Simulation summary

Crystal	Symmetry	Theory	Result
KCu4Cl7	Pmn21	r2SCAN+U+rVV10	atomic volume 22.5 Å^3/atom
ZnFe2Se4	C2/m	optB88-vdW	total magnetic moment per atom 0.27 μB per atom
AuInS2	P63/mmc	r2SCAN meta-GGA	highest lattice vibrational frequency 420 cm^-1; phonon band centre 185 cm^-1; θD (from mean phonon frequency) 355 K; largest frequency gap in the phonon band structure 80 cm^-1; ZPVE 34.4 meV per atom; isochoric specific heat capacity (298 K) 0.243 J/g·K
Ni5RhGa2	Pbam	r2SCAN meta-GGA	nickel 3d density of states at the Fermi energy per eV per nickel atom 0.58; rhodium 4d density of states at the Fermi energy per eV per rhodium atom 0.66; gallium 4s density of states at the Fermi energy per eV per gallium atom 0.14; gallium 4p density of states at the Fermi energy per eV per gallium atom 0.13